Calculated properties

compound  symmetry  method  result  observed
HClO  I-4  r2SCAN+D4  theoretical density 1.41 g/cm³  -
BaCu$_2$As$_2$  I4/mmm  LDA  theoretical density 7.18 g/cm³; density of states at the Fermi energy 0.45 per eV per atom  -
Ca$_3$La$_3$CoBi$_2$  P$\bar{6}$2m  r²SCAN  theoretical density 6.01 g/cm³; cohesive energy E$_c$ 3.58 eV/atom; density of states at the Fermi energy 0.38 per eV per atom  -
TlScS$_2$  P6$_3$/mmc  r2SCAN+rVV10  theoretical density 5.71 g/cm³; decomposition energy (negative if stable) -30 meV atom⁻¹; cohesive energy E$_c$ 4.79 eV/atom  -
TaPt$_5$Si  P4/mmm  r²SCAN  theoretical density 18.09 g/cm³; decomposition energy (negative if stable) 29 meV atom⁻¹; cohesive energy E$_c$ 6.60 eV/atom; density of states at the Fermi energy 0.61 per eV per atom  -
Ba2GeS3F2  Pnma  r²SCAN  theoretical density 4.34 g/cm³; decomposition energy (negative if stable) -41 meV atom⁻¹; cohesive energy E$_c$ 4.77 eV/atom  -
MgPo$_2$  P4$_2$/mnm  rev-vdW-DF2  theoretical density 7.09 g/cm³; density of states at the Fermi energy 0.954 per eV per atom  -
GdRuBe4  P-6m2  r²SCAN  theoretical density 6.20 g/cm³; cohesive energy E$_c$ 4.35 eV/atom; density of states at the Fermi energy 0.43 per eV per atom  -
Co5Pt  P-62m  GGA-PBE  theoretical density 11.51 g/cm³; decomposition energy (negative if stable) 23 meV atom⁻¹; cohesive energy E$_c$ 5.15 eV/atom; density of states at the Fermi energy 0.87 per eV per atom  -
SrHBr  P4/nmm  GGA-PBE  theoretical density 4.19 g/cm³; decomposition energy (negative if stable) -32 meV atom⁻¹; cohesive energy E$_c$ 3.15 eV/atom  density 4.24 g/cm³ (PbFCl type)
Fr$_3$AuPb$_4$  P$\bar{4}$m2  r2SCAN+rVV10  theoretical density 7.63 g/cm³  -
LaAsTe  Pnma  r²SCAN  theoretical density 6.53 g/cm³; decomposition energy (negative if stable) -47 meV atom⁻¹  -